Computed values

Cu1 Ge1 Si3 Zr2 (Cmcm) | r2SCAN meta-GGA | stiffness coefficient c11 242 GPa | stiffness coefficient c12 82.5 GPa | stiffness coefficient c13 83.9 GPa | stiffness coefficient c22 193 GPa | stiffness coefficient c23 83.3 GPa | stiffness coefficient c33 258 GPa
Pt1 Rh2 Zn3 (P3̄m1) | r2SCAN meta-GGA | stiffness coefficient c11 327 GPa | stiffness coefficient c12 143 GPa | stiffness coefficient c13 125 GPa | stiffness coefficient c33 346 GPa | stiffness coefficient c44 72.4 GPa | stiffness coefficient c14 26.8 GPa
C₉H₁₆O₅Si₂ (C2/c) | r2SCAN+rVV10 | stiffness coefficient c46 1.2 GPa
C1 S5 Y5 (C2/m) | r2SCAN meta-GGA | stiffness coefficient c46 2.2 GPa
Ni3Sn2 (Pnma) | r2SCAN meta-GGA | stiffness coefficient c11 244 GPa | stiffness coefficient c12 93.1 GPa | stiffness coefficient c13 104 GPa | stiffness coefficient c22 277 GPa | stiffness coefficient c23 89.9 GPa | stiffness coefficient c33 233 GPa
Ag4 La1 Pd1 (F4̄3m) | r2SCAN meta-GGA | stiffness coefficient c11 130 GPa | stiffness coefficient c12 75.3 GPa | stiffness coefficient c44 27.0 GPa
B1 Co3 Zr1 (Pm3̄m) | r2SCAN meta-GGA | stiffness coefficient c11 403 GPa | stiffness coefficient c12 87.1 GPa | stiffness coefficient c44 70.0 GPa
La1 Se8 Zr4 (R3̄m) | r2SCAN+rVV10 | stiffness coefficient c11 118 GPa | stiffness coefficient c12 27.7 GPa | stiffness coefficient c13 30.5 GPa | stiffness coefficient c33 65.5 GPa | stiffness coefficient c44 30.4 GPa | stiffness coefficient c14 -14.1 GPa
Nb3 Sn2 Ti3 (R32) | r2SCAN meta-GGA | stiffness coefficient c11 192 GPa | stiffness coefficient c12 111 GPa | stiffness coefficient c13 127 GPa | stiffness coefficient c33 170 GPa | stiffness coefficient c44 48.2 GPa | stiffness coefficient c14 10.3 GPa
C₁₀H₈Cl₂Fe (C2/c) | r2SCAN+rVV10 | stiffness coefficient c46 0.5 GPa
Fe4 Ge6 Hf1 (I4̄2m) | r2SCAN meta-GGA | stiffness coefficient c11 271 GPa | stiffness coefficient c12 34.7 GPa | stiffness coefficient c13 67.2 GPa | stiffness coefficient c33 232 GPa | stiffness coefficient c44 93.1 GPa | stiffness coefficient c66 73.2 GPa
β-lithium orthotantalate (C2/c) | r2SCAN meta-GGA | stiffness coefficient c46 -1.6 GPa